| Compound | Symmetry | Case | Method | Remark | Result |
|---|---|---|---|---|---|
| Cu₆Hg₃As₄S₁₂ | R3 | sulfur monovacancy, 9b (0.11 0.34 0.72), allowed μi giving the lowest defect E_form | r²SCAN with HSE06 band edges | - | energy of formation for net charge -2 with the electron chemical potential at the VBM 1.97 eV; energy of formation for net charge -3 with the electron chemical potential at the VBM 3.67 eV; energy of formation for net charge -4 with the electron chemical potential at the VBM 5.21 eV |
| La₂HBr₃ | C2/m | - | r²SCAN+rVV10 | - | m*_DOS (electrons) 1.6 m_e; effective density of states at the conduction band edge at 300 K 5.2e+19 cm^-3; energy of the next same-spin conduction band above the lowest conduction band 0.02 eV; mh 2.0 m_e; hole DOS effective mass 2.8 m_e; NV (300 K) 1.2e+20 cm^-3 |
| Ba₃TiS₅ | I4/mcm | tantalum replacing titanium, defect formation energy minimized over growth conditions | r²SCAN+rVV10 with HSE06 band edges | further charges may be stable | energy of formation for net charge +1 with the electron chemical potential at the VBM -1.11 eV |
| Ti₂PtGa₂ | P4/mbm | - | r2SCAN meta-GGA | - | average Bader volume of Ti 11.1 Å³; average Bader volume of Pt 24.2 Å³; average Bader volume of Ga 16.1 Å³ |
| NKN (KNaNb₂O₆) | P4mm | (100) surface plane | r2SCAN meta-GGA | - | surface energy per unit area 1.17 J/m^2 |
| Rb3Ta(O2)4 | I-42m | - | r2SCAN meta-GGA | - | first-order pressure coefficient of the electronic gap 66.6 meV/GPa; calculated V(dE_g/dV) -2.21 eV; calculated change in the smallest direct energy gap per unit volumetric strain -2.51 eV; bulk modulus B 33.1 GPa |
| Ni₇PdPt₃ | P1 | - | r2SCAN meta-GGA | - | ωp 4.85 eV; root mean square (RMS) electron velocity on the Fermi surface 3.19 ×10⁵ m/s; ρλ 9.12 ×10⁻¹⁶ Ω m²; minimum unscreened plasma frequency 4.63 eV; highest plasma frequency ωp in any direction 5.03 eV; figure of merit ρλ along the optimal transport axis 8.58 ×10⁻¹⁶ Ω m² |
| Sc₅NiGa₂ | Pbam | - | r2SCAN meta-GGA | - | absorptive part of the interband relative permittivity at 3 eV 13; absorptive part of the interband relative permittivity at 5 eV 7.8 |
| La₂OSeF₂ | R3̄m | lanthanum monovacancy, Wyckoff position 6c at (0, 0, 0.13), growth conditions giving the defect its lowest formation energy | r²SCAN with HSE06 band edges | - | defect formation enthalpy with the Fermi energy at midgap 2.10 eV |
| Nb₂W₃Mo₄ | P3̄m1 | - | r2SCAN meta-GGA | - | unscreened free-carrier plasma energy ħω_p 6.38 eV; lowest principal unscreened plasma frequency 6.30 eV; lowest-energy plasmon 10.88 eV; Q_LSP (−ε′/ε″) at 633 nm 0.08; solar-weighted absorptance of an optically thick sample 35 %; T_vis of a 10 nm film 17 % |
| Cr₂OSe | P2₁/m | - | r2SCAN meta-GGA | - | m*_DOS (electrons) 4.0 m_e; effective density of states at the conduction band edge at 300 K 2e+20 cm^-3; energy of the next same-spin conduction band above the lowest conduction band 0.22 eV; mh 1.6 m_e; hole DOS effective mass 3.3 m_e; NV (300 K) 1.5e+20 cm^-3 |
| W₄S₅Se₃ | P3m1 | pressurized to 1.5 GPa | rVV10 | - | lowest Γ-point phonon frequency excluding acoustic modes (imaginary reported as negative) 18.50 1/cm |
| Sc₄AlC₂S | P6̄m2 | - | r2SCAN meta-GGA | - | density of electronic states at εF 0.30 per eV per atom |
| AuLiS | Cmcm | - | DFT (PBEsol) | - | GH 8.96 GPa; Young's modulus (Voigt–Reuss–Hill average) 24.23 GPa; Voigt-Reuss-Hill Poisson ratio ν_VRH 0.353; longitudinal sound velocity vl (polycrystalline) 2.393 km s⁻¹; transverse acoustic velocity vT in polycrystalline form 1.141 km s⁻¹ |
| ScIn₃S₆ | P2₁/m | for T = 300 K | r2SCAN meta-GGA | - | κ_lat (a axis) 1.2 W/(m K); LTC along the b-axis 1.5 W/(m K); lattice thermal conductivity along [001] 0.75 W/(m K) |
| Ca6ZrO8 | Fm-3m | - | r2SCAN meta-GGA | - | shear modulus of elasticity 73 GPa; elastic modulus 179 GPa |